Task: estimate the PET-OMat-S (machine-learned potential) result for Ir<sub>2</sub>CuPt [Fm-3m, #225].
Answer: unit cell volume 229.7 Å³, number of formula units Z 4 and volume per atom 14.36 Å³

Task: estimate the PBEsol result for InAl5NSb5 [P3m1].
Answer: unit cell volume 319.7 Å³ and number of formula units Z 1

Task: estimate the PET-OMat-S (machine-learned potential) result for ordered Zr<sub>0.5</sub>Hf<sub>0.5</sub>N [P-6m2, #187].
Answer: unit cell volume 47.75 Å³, number of atoms in the cell 4 and volume per atom 11.94 Å³

Task: estimate the r²SCAN result for Nb<sub>16</sub>V<sub>15</sub>SbO<sub>80</sub> [Cm, #8].
Answer: unit cell volume (Z = 2) 3705 Å³

Task: estimate the PBEsol result for Li<sub>2</sub>RaGeTeSe<sub>3</sub> [Cm, #8].
Answer: unit cell volume (Z = 2) 438.8 Å³ and volume per atom 27.43 Å³

Q: What does revTPSS give for NaBaIrH<sub>6</sub> [F-43m, #216]?
A: The unit cell volume is 464.6 Å³ and the number of atoms in the cell is 36.

Task: estimate the PBEsol result for VCrFe<sub>5</sub> [I4mm, #107].
Answer: unit cell volume (Z = 2) 156.1 Å³

Q: What does r²SCAN give for Ni<sub>3</sub>Hg<sub>2</sub>S<sub>2</sub> [R-3m, #166]?
A: The unit cell volume (hexagonal axes) is 348.4 Å³ and the number of atoms in the cell is 21.

Q: What does r²SCAN+D3(BJ) give for Rb<sub>2</sub>BiSbO<sub>4</sub> [C2, #5]?
A: The unit cell volume (Z = 2) is 326.6 Å³.

Q: What does PBE+D3(BJ) give for Pt2SSe3 [P3m1]?
A: The unit cell volume is 114.3 Å³ and the number of formula units Z is 1.

Task: estimate the PET-OMat-S (machine-learned potential) result for YSc2B3N6 [C2].
Answer: unit cell volume (Z = 2) 320.1 Å³ and volume per atom 13.34 Å³

Q: What does PET-OMat-S (machine-learned potential) give for MgNi5As2 [C2/m]?
A: The unit cell volume is 216.1 Å³, the number of atoms in the cell is 16 and the volume per atom is 13.51 Å³.

Q: What does PBE give for Pd<sub>8</sub>Au [I4/mmm, #139]?
A: The unit cell volume is 280.8 Å³, the number of atoms in the cell is 18 and the volume per atom is 15.60 Å³.

Task: estimate the SevenNet-l3i5 (machine-learned potential) result for Ta<sub>5</sub>WMo<sub>4</sub> [P4/mmm, #123].
Answer: unit cell volume 169.5 Å³ and number of formula units Z 1

Q: What does r²SCAN+rVV10 give for HgGe<sub>2</sub>Bi<sub>2</sub> [P2<sub>1</sub>/m, #11]?
A: The unit cell volume (80 atoms) is 2270 Å³.

Q: What does PBEsol give for ScNi<sub>4</sub>Al [Cmmm, #65]?
A: The unit cell volume (12 atoms) is 154.4 Å³.

Q: What does PBEsol give for Na2Li2OTe [R3m]?
A: The unit cell volume (hexagonal axes) is 341.2 Å³ and the number of formula units Z is 3.

Task: estimate the r²SCAN+rVV10 result for TlMgMnTe<sub>3</sub> [P2<sub>1</sub>/m, #11].
Answer: unit cell volume (Z = 2) 367.2 Å³

Task: estimate the r²SCAN+rVV10 result for KSn2P2 [R-3m].
Answer: unit cell volume (hexagonal axes) 389.8 Å³, number of atoms in the cell 15 and volume per atom 25.99 Å³

Task: estimate the WC result for Ti<sub>3</sub>Bi [Pm-3n, #223].
Answer: unit cell volume (8 atoms) 145.5 Å³

Task: estimate the AM05 result for ordered In<sub>0.5</sub>Al<sub>0.5</sub>P [P-4m2, #115].
Answer: unit cell volume 91.29 Å³ and number of atoms in the cell 4

Q: What does r²SCAN give for CaBeSi [P4/nmm, #129]?
A: The unit cell volume is 108.7 Å³ and the number of formula units Z is 2.

Task: estimate the PET-OMAD-S (machine-learned potential) result for PtTiCuAl<sub>3</sub> [Pmm2, #25].
Answer: unit cell volume (Z = 1) 100.4 Å³

Task: estimate the r²SCAN+rVV10 result for Re<sub>3</sub>Se<sub>2</sub>Br<sub>5</sub> [R3, #146].
Answer: unit cell volume (hexagonal axes, Z = 6) 1783 Å³ and volume per atom 29.72 Å³